DFT results

| formula | space group | theory | remark | result |
|---|---|---|---|---|
| orthorhombic SnZnSr2S5 | Cmc21 | r²SCAN | - | unit cell volume (Z = 4) 839.2 Å³ |
| orthorhombic TaRuSn2O6 | Pmm2 | PBEsol | - | unit cell volume 127.8 Å³; number of atoms in the cell 10 |
| CsTlCl3 | Fm-3m | PET-OMat-S (machine-learned potential) | - | unit cell volume (40 atoms) 1454 Å³ |
| trigonal ZnCd2HgO4 | P3m1 | SevenNet-0 (machine-learned potential) | - | volume of the conventional unit cell 129.1 Å³; number of atoms in the cell 8; volume per atom 16.13 Å³ |
| orthorhombic NbTaAsSb | Pmm2 | r²SCAN | - | cell volume V 154.9 Å³; number of atoms in the cell 8 |
| triclinic WAg2Ba2Te5 | P1 | r²SCAN | - | unit cell volume 1888 Å³; number of formula units Z 6 |
| MnSe2 | Pa-3 | LAK | doubtful | unit cell volume (12 atoms) 283.2 Å³ |
| hexagonal CoLi8S6 | P63cm | PBE | - | unit cell volume 534.0 Å³; number of atoms in the cell 30; volume per atom 17.80 Å³ |
| orthorhombic GaAuSr | Imm2 | r²SCAN | - | unit-cell volume (Z = 4) 286.6 Å³; volume per atom 23.88 Å³ |
| orthorhombic La4O7 | Iba2 | r²SCAN | - | unit cell volume 1510 Å³; number of formula units Z 8; volume per atom 17.16 Å³ |
| orthorhombic Hf2InYO7 | Imma | r²SCAN | - | unit cell volume (44 atoms) 561.7 Å³ |
| trigonal AlScN2 | P3m1 | PBE | - | volume of the unit cell (4 atoms) 50.33 Å³; volume per atom 12.58 Å³ |
| ZrSn2 | Fddd | r²SCAN | - | conventional cell volume 548.2 Å³; number of formula units Z 8; volume per atom 22.84 Å³ |
| orthorhombic ZnRuLa4 | Cmmm | PET-OMat-S (machine-learned potential) | - | volume of the conventional unit cell 427.9 Å³; number of atoms in the cell 12 |
| hexagonal PdTiGe | P-62m | r2SCAN+SOC | - | cell volume (Z = 3) 139.9 Å³; volume per atom 15.54 Å³ |
| tetragonal PbTl3XeF5 | P4/nmm | r2SCAN+rVV10 | - | volume of the conventional unit cell (Z = 2) 481.4 Å³ |